Calculations on interstitial H in GaY3S6 (space group #36) with DD-RSH-CAM yield a transition level ε(+/−) measured from the VBM of 2.12 eV and a transition level ε(+/−) measured down from the CBM of 1.42 eV.

Calculations on AuNaC2 (space group #123) with HSEsol yield a B0 of 52 GPa.

With r²SCAN+rVV10, we obtain for rock-salt silver(I) chloride (space group #225) a B0 of 56 GPa. In experiments on AgCl (Fm-3m), the bulk modulus is 43.9 GPa.

Calculations on C6H12Li2O12S2 (space group P-1) with r²SCAN+rVV10 yield an elastic shear modulus of 14.5 GPa, an elastic modulus of 37.4 GPa, a Poisson ratio of 0.29, a ρ of 1.96 g/cm³, an incompressibility K of 26.6 GPa and a universal anisotropy factor AU of 3.6.

Calculations on DyHS (space group #129) with r²SCAN+rVV10 (remark: 4f levels left out) yield a calculated Kane energy EP of the lowest direct interband transition of 0.00 eV.

Calculations on N replacing O in AlGeO3 (space group #162) with r²SCAN with HSE06 band edges yield a no-phonon line energy for electron trapping by the defect in charge state 0 of 2.59 eV, a reorganization energy for electron capture by the q = 0 defect of 1.04 eV, a mean phonon energy ħω for electron capture at q = 0 of 69 meV, a lower limit of the Huang-Rhys parameter for electron capture at q = 0 of 15.1, a classical barrier for electron capture by multiphonon emission at a center of charge 0 of 0.57 eV and a peak emission energy Eem for electron capture at charge 0 (if radiative) of 1.55 eV.

Calculations on Ti4N3 (1 0 0) (space group #139) (6.3 Å film) with DFT (r2SCAN) yield a WF of 2.87 eV.

With r²SCAN+rVV10, we obtain for Tl2Cr2GeSe6 (space group C2/m) a heat of formation of -0.59 eV per atom.

Calculations on CoMoNb6 (space group #139) with DFT (r2SCAN) yield a mean Bader effective charge QB of Nb of 0.25 e, a mean Bader effective charge QB of Mo of -0.71 e and a mean Bader effective charge QB of Co of -0.80 e.

Calculations on VMgO2 (space group #166) with r²SCAN+U yield an elastic shear modulus of 119 GPa and an elastic modulus of 292 GPa.

With DFT (r2SCAN), we obtain for La2MgNbO6 (space group P21/c) an E_hull of 32 meV per atom, a cohesion energy of 6.64 eV per atom and a ρ of 6.35 g/cm³.

With DFT (r2SCAN), we obtain for dichromium triselenide (space group #163) (at 300 K) a phonon frequency below which 50% of the heat is carried of 56 cm-1 and a phonon frequency below which 90% of the heat is carried of 106 cm-1.

Calculations on ZrTlS2F (space group #11) with DFT (r2SCAN) yield a S 3p PDOS per atom integrated over occupied states of 4.7, a mean energy of the filled sulfur 3p states measured from the valence band edge of -2.16 eV, a F 2p PDOS per atom integrated over occupied states of 5.5 and a mean energy of the filled fluorine 2p states measured from the valence band edge of -5.04 eV.

With DFT (r2SCAN), we obtain for Np2N3 (space group #206) a DOS at the Fermi level of 0.31 per eV per atom.

Calculations on Pt5B2 (1 1 0) (space group #15) (9.0 Å film) with DFT (LDA) (remark: doubtful: it includes the strain energy of another functional's geometry) yield a surface energy γ of 2.24 J/m^2.

Calculations on Sn5InAu4 (space group #71) with DFT (r2SCAN) yield a DOS at the Fermi level of 0.36 per eV per atom.

Calculations on tetragonal CuInSe2(101) on hexagonal InGaO3(0001) with r²SCAN+rVV10 with HSE06 band edges yield a valence band offset of CuInSe2 with respect to InGaO3 of 2.69 eV and a conduction band offset of CuInSe2 with respect to InGaO3 of 0.133 eV.

With r²SCAN+U, we obtain for inverse spinel nickel gallate (space group #74) (at 300 K) a phonon frequency below which 50% of the heat is carried of 73 cm-1 and a phonon frequency below which 90% of the heat is carried of 168 cm-1.

Calculations on ZnNbTi (space group #12) with DFT (r2SCAN) yield a heat of formation of -0.10 eV per atom.

Calculations on ordered Al0.75In0.25P0.5As0.5 (space group #25) with PET-OMAD-S (machine-learned potential) yield a B0 of 71 GPa.

Calculations on Mg2SnS4 (space group P-3m1) with DD-RSH-CAM yield a calculated band gap of 3.28 eV. In experiments on Mg2SnS4 (orthorhombic, Pnma), the band gap is 2.05 eV (approximate).

Calculations on Bi2GeO5 (space group Cmc21) with DFT (r2SCAN) yield an E_hull of 9 meV per atom, a cohesion energy of 4.36 eV per atom, a ρ of 8.09 g/cm³ and a heat of formation with spin-orbit effects included of -1.412 eV per atom.

Calculations on MgPuF6 (space group Fm-3m) with hybrid DFT (HSE06) yield a calculated band gap of 3.86 eV.

Calculations on RhMgSc2 (space group #225) with DFT (r2SCAN) yield a volume-normalized absorption cross section of a small nanosphere in water (400–700 nm) of 14 μm²/μm³ and a volume-normalized absorption cross section of a small nanosphere in water (700–1350 nm) of 9.7 μm²/μm³.

With r²SCAN+rVV10, we obtain for C6H18B3Cl6N3Si3 (space group #161) a N 2p PDOS per atom integrated over occupied states of 4.2, a mean energy of the filled nitrogen 2p states measured from the valence band edge of -3.48 eV, a H 1s PDOS per atom integrated over occupied states of 0.7, a mean energy of the filled hydrogen 1s states measured from the valence band edge of -5.45 eV, a Si 3p PDOS per atom integrated over occupied states of 1.5 and a mean energy of the filled silicon 3p states measured from the valence band edge of -4.37 eV.

Calculations on Hf2La2O5Te2 (space group #139) with r²SCAN+rVV10 yield a mean Bader basin volume V_Bader of La of 19.5 Å³, a mean Bader basin volume V_Bader of Hf of 11.3 Å³, a mean Bader basin volume V_Bader of O of 16.6 Å³ and a mean Bader basin volume V_Bader of Te of 37.5 Å³.

Calculations on Ru2VGa (space group Fm-3m) with HSE06 with spin–orbit coupling yield an intrinsic carrier concentration at room temperature of 1.6e+19 cm⁻³, an intrinsic carrier concentration at 600 K of 3.8e+19 cm⁻³ and an intrinsic carrier concentration at 900 K of 7.6e+19 cm⁻³.

With r²SCAN with spin–orbit coupling, we obtain for holes in CuZn2GaS4 (space group I-42m) a S at carrier concentration 1e+18 cm⁻³ and T = 900 K of 788 uV/K, a S at carrier concentration 1e+19 cm⁻³ and T = 900 K of 590 uV/K, a S at carrier concentration 1e+20 cm⁻³ and T = 900 K of 393 uV/K and a S at carrier concentration 1e+21 cm⁻³ and T = 900 K of 204 uV/K.

Calculations on Al4Mo (1 0 0) (space group #87) (9.8 Å film) with HISS (remark: doubtful: it includes the strain energy of another functional's geometry) yield a surface energy γ of 1.98 J/m^2.

Calculations on CaSr8P6 (space group #148) with r²SCAN+rVV10 yield an E_hull of 37 meV per atom, a cohesion energy of 3.85 eV per atom and a ρ of 3.45 g/cm³.

With DFT (r2SCAN), we obtain for AlNb4Ta (space group #12) a Fermi-level density of states g(EF) in the presence of SOC of 0.74 per eV per atom and a cohesive energy Ec including the spin-orbit interaction of 6.17 eV per atom.

With r²SCAN+rVV10 shifted to the HSE06 gap, we obtain for ZrCeSe4 (space group #12) a n(589 nm) for E ⊥ bc of 3.10, a nb(589 nm) of 3.77 and an index of refraction along c at a wavelength of 589 nm of 3.90.